At the r2SCAN meta-GGA level, Nb2Ni3Ga (space group Fmmm) shows a CIELAB lightness L* of 82, an a* (CIELAB colour) of -1, a CIE 1976 b* coordinate of 0.00 and a chroma C* of 1.
At the r2SCAN meta-GGA level, WRe3Be8 (space group P3m1) shows a wavelength at the reflectance minimum of 440 nm and a dip reflectance of 51 %.
According to r²SCAN+rVV10, Ac₄Si₂Cl₃ (space group P-3m1) has a volume per atom of 32.5 A^3/atom.
According to r²SCAN+rVV10, As₂Te₅ (space group C2/m) (temp. 600 K) (remark: metallic, and in good metals electrons carry most of the heat; the lattice part leaves out scattering by electrons, so may be too high) has a κ_L ∥ a (within one 100 nm grain) of 0.36 W m⁻¹ K⁻¹, a lattice contribution to the thermal conductivity along b within one grain of size 100 nm of 1.2 W m⁻¹ K⁻¹ and a κ_L ∥ c (within one 100 nm grain) of 0.36 W m⁻¹ K⁻¹.
At the r2SCAN meta-GGA level, Cu₂MnCr₃Se₈ (space group R-3m) (temp. 600 K) shows a phonon frequency below which 50% of the heat is carried for a grain size of 100 nm of 57 cm⁻¹ and a phonon frequency below which 90% of the heat is carried for a grain size of 100 nm of 122 cm⁻¹.
According to vdW-DF2, NiAs-type TiS has a lowest Γ-point phonon frequency excluding acoustic modes (imaginary reported as negative) of 206.1 cm⁻¹.
According to r²SCAN+SOC, substitutional Sn on the Nb site (site 1 of 2) in CoNb₃S₆ (space group P6₃22) (substitution level 1/12) (remark: doubtful: it includes the strain energy of another functional's geometry) has a substitutional energy of 5.19 eV.
According to HSE06+SOC, electron transport in SrCaHf₂O₆ (space group Imm2) has a S at carrier concentration 1e+18 cm⁻³ and T = 300 K of -452 uV/K, a S at carrier concentration 1e+19 cm⁻³ and T = 300 K of -258 uV/K, a S at carrier concentration 1e+20 cm⁻³ and T = 300 K of -96 uV/K and a S at carrier concentration 1e+21 cm⁻³ and T = 300 K of -31 uV/K.
According to r2SCAN meta-GGA, Pd2PtSb4 (space group C2/m) has a Pd 4d electron count per atom (filled states) of 9.3, a Pd 4d-band center vs. E_F (occupied states) of -3.67 eV, a Pt 5d electron count per atom (filled states) of 9.0, a Pt 5d-band center vs. E_F (occupied states) of -4.13 eV, a Sb 5s electron count per atom (filled states) of 1.7 and a Sb 5s-band center vs. E_F (occupied states) of -9.55 eV.
According to PBEsol+DMFT, half-Heusler TiPtGe (space group F-43m) has a long-time d-shell moment in the paramagnet (maximum over sites) of 0.020 μ_B and a max. d-shell μ_inst of 1.574 μ_B.
According to r2SCAN meta-GGA, CaScZrIr2 (space group I-4m2) has a reflectivity for light of wavelength 450 nm of 43 %, a reflectivity for light of wavelength 550 nm of 48 %, a reflectivity for light of wavelength 633 nm of 48 % and a reflectivity for light of wavelength 650 nm of 49 %.
According to r²SCAN+rVV10, C₄H₇Cl₃O (space group P2₁/c) has a hole effective mass at 13° from the a axis of 2.4 m_e and a hole mass 13° off the ab-plane normal of 14 m_e.
According to r2SCAN meta-GGA, the Ru–Th exchange defect in Th₇Ru₃ (space group P6₃mc) (charge: 0) has an E_f (close antisite pair) of 3.68 eV.
According to Boltzmann equation in r²SCAN, Al4Si3O12 (space group Pmma) has a wave-like tunneling fraction of the lattice thermal conductivity at 300 K from the Boltzmann transport equation with r2SCAN of 4.39 %, a lattice thermal conductivity anisotropy ratio κ_max/κ_min at 300 K (BTE, r2SCAN) of 1.91, a κ_lat along the lowest-conductivity axis (T = 300 K, r²SCAN) of 15.8 W m⁻¹ K⁻¹, a mean phonon Γ/ω at 300 K (r2SCAN BTE) of 0.80 % and a Tr(κ_L)/3 at 300 K from DFT (r2SCAN) and the Boltzmann transport equation of 20.80 W m⁻¹ K⁻¹.
At the r2SCAN meta-GGA level, SrLa₃Ru (space group Cmmm) shows a compression modulus of 28 GPa.
At the r²SCAN+rVV10 with HSE06 band edges level, Zr₂InN(0001) (P6₃/mmc) on top of gallium oxide (0001) (R-3c) (remark: this method failed a lab check: a barrier's change between two metals on one substrate) shows a φ_Bn of 0.55 eV and a φ_Bp of 4.08 eV.
At the PET-MAD-S 1.6 (machine-learned potential) level, SnGe₇Si₄ (space group P1) shows an arithmetic mean of the Voigt and Reuss shear moduli of 41.82 GPa, an E_Hill of 104.4 GPa, a highest Γ-point phonon frequency of the simulation cell of 466.1 cm⁻¹, a mixing enthalpy with respect to Imma Ge₂Si and Imma Sn₂Si of 11.87 meV per atom, a polycrystalline Poisson's ratio ν (Hill average) of 0.248 and a Vickers hardness H_V from an empirical formula of 6.314 GPa.
According to r2SCAN meta-GGA, BaCuAgVS₄ (space group C2) has a density of states N(E) averaged over approximately E_F ± 0.4 eV of 0.258 states/eV per atom, an electron spin polarization in an energy window around E_F of 89.91 %, a highest Γ-point phonon frequency of the simulation cell of 422.1 cm⁻¹ and a maximum local spin moment of 1.040 μ_B.
According to r2SCAN meta-GGA, CaEu2ReO6 (space group P21/c) has a N(E_F) including spin-orbit coupling of 0.82 per eV per atom.
At the r2SCAN meta-GGA level, Ba₂LaZrO₆ (space group C2/m) (under 4 GPa pressure) (remark: without LO-TO splitting) shows a highest-frequency Γ mode without LO–TO splitting of 705 cm⁻¹.
At the GW (G₀W₀@r²SCAN) level, Fe2Ti2O7 (space group C2/m) shows a computed lowest direct bandgap of 3.23 eV, a computed band-gap energy (incl. SOC) of 3.19 eV, a Z(VBM) of 0.71 and a renormalisation factor Z at the conduction-band minimum of 0.63. Experiment gives Fe2Ti2O7 (phase not stated) an optical gap of 2.5 eV.
According to r²SCAN+D3(BJ)-ATM, Sr₂Sc₃InO₈ (space group Cm) has an average high-frequency dielectric constant of 4.187 and a long-wavelength refractive index n_∞ averaged over polarisation directions of 2.046.
According to r2SCAN meta-GGA, Zr₅Fe₄Ir (space group P4/mmm) has a CIELAB lightness L* of 76, an a* (CIELAB colour) of 2, a CIE 1976 b* coordinate of 2 and a chroma C* of 2.
At the r²SCAN+rVV10 level, C13H17Cl2NO (space group P21) shows a closest H–Cl contact distance of 2.09 Å.
According to r2SCAN meta-GGA, NpB₁₂ (space group Fm-3m) has a total magnetic moment per atom of 0.28 μ_B/atom.
According to r2SCAN meta-GGA, CsCl-type NpAs (space group Pm-3m) has a CIELAB lightness L* of 74, an a* (CIELAB colour) of -4, a CIE 1976 b* coordinate of 5 and a chroma C* of 7.
At the r²SCAN+rVV10 level, I4/mmm Ca4As2O(001) on F-43m ZnS(110) shows a separation work of 0.67 J/m², a d_min (film–substrate) of 2.38 Å and an interface dipole (ID) of -1.55 eV.
At the DD-RSH-CAM with spin-orbit coupling level, Ba4Sn3O10 (space group Cmce) shows a computed energy band gap of 6.17 eV.
At the HSE06 hybrid DFT level, MoPt₉In₂ (space group P4/mmm) shows a density of states N(E) averaged over approximately E_F ± 0.4 eV of 0.444 states/eV per atom.
According to r2SCAN meta-GGA, RbYF4 (space group Cmcm) has a m_e* along b of 0.59 m_e, a conduction-band effective mass along a of 0.60 m_e and an electron mass parallel to the c-axis of 0.61 m_e.
At the HSE06 hybrid DFT level, Ti₇VS₂₄ (space group Cm) shows a computed energy band gap of 1.13 eV.
According to r2SCAN meta-GGA, AgTa2O6 (space group P4/mmm) has a local magnetic moment on Ag of 0.17 μ_B.